Calculated properties

Compound & Symmetry & Theory & Result \\
\hline
Au-Sn compound Au$_{3}$Sn$_{2}$ & Fdd2, No. 43 & DFT-r2SCAN & unit cell volume (40 atoms) 845.6 Å³ \\
magnesium silver zinc selenide MgAgZn$_{2}$Se$_{4}$ & P1, No. 1 & DFT-PBEsol & volume of the unit cell 383.4 Å³; number of formula units Z 2 \\
zirconium palladium indium arsenide Zr$_{2}$Pd$_{2}$InAs & I-42d, No. 122 & DFT-r2SCAN & unit-cell volume (24 atoms) 489.3 Å³ \\
cubic Ni₃AgN & #221 & PET-OMat-S (machine-learned potential) & conventional cell volume 55.73 Å³; number of atoms in the cell 5 \\
strontium magnesium oxide SrMgO$_{4}$ & C2, No. 5 & MACE-MPA-0 (machine-learned potential) & unit-cell volume (Z = 2) 152.3 Å³; volume per atom 12.69 Å³ \\
Ru-Pt-Zn compound RuPt$_{2}$Zn & P4/mmm, No. 123 & DFT-r2SCAN & cell volume 57.59 Å³; number of formula units Z 1 \\
BaHBrCl & Pm & DFT (LDA) & unit cell volume 197.5 Å³; number of atoms in the cell 8 \\
Sr-Ti-Ir-Al compound SrTiIr$_{2}$Al & I-4m2, No. 119 & DFT-r2SCAN & volume of the unit cell (Z = 2) 194.5 Å³ \\